DFT results

We ran r2SCAN on a (100) slab of NiMg₄Li₃ (P4/mmm) (spin polarization neglected) and found that its E_surf is 0.6 J/m^2.
We ran r2SCAN+U on Mo₂O₅ (Pmmn) and found that its theoretical density is 4.69 g/cm^3.
When AuPd₃ (I4/mmm) (at 8 gigapascals) is calculated with optB88-vdW (remark: without LO-TO splitting), the highest Γ-point phonon frequency is 219 1/cm.
When holes in Y3CuSiS7 (P63) is calculated with HSE06 + spin-orbit coupling, the S (900 K, doping 1e+18 cm⁻³) is 724 μV K⁻¹, the S (900 K, doping 1e+19 cm⁻³) is 525 μV K⁻¹, the S (900 K, doping 1e+20 cm⁻³) is 328 μV K⁻¹ and the S (900 K, doping 1e+21 cm⁻³) is 140 μV K⁻¹.